Calculated properties

trigonal copper thorium antimonide (Cu2ThSb2) in P-3m1, #164 was studied in PET-OMat-S (machine-learned potential), where its conventional cell volume equals 119.0 Å³ and its number of formula units Z equals 1.
Within GGA-PBE, orthorhombic CoPt2Ni intermetallic in Cmmm, #65 is found to have a cell volume V (Z = 2) of 107.6 Å³.
Within PET-OMAD-S (machine-learned potential), cubic Li2PdIn intermetallic in F-43m, #216 is found to have a cell volume V of 251.5 Å³ and a number of atoms in the cell of 16.
Within LDA, cubic MgSiNi3 in Pm-3m, #221 is found to have a cell volume of 70.23 Å³ and a number of atoms in the cell of 5.